Simulation summary

1. Al₄Mo₆O₁₅ (R3̄c, no. 167): the RPA on the spins' coupling (on r2SCAN+U's orbitals) RPA ferromagnetic stabilization energy -793 meV per magnetic atom